crystal; functional; remark; result
film of Sr2Ru3O10(100) [C2/m] on AlGa3N4(010) [Cm] [wurtzite (11-20)]; r2SCAN+rVV10; this method failed a lab check: work of separation; interface separation energy 0.93 J m-2
film of cesium zirconium chloride (100) [Fm-3m] on CZTS(001) [I-4]; r2SCAN+rVV10; -; "interface separation energy 0.367 J m-2; minimum interfacial distance 2.35 Å; interface dipole (ID) -0.941 eV"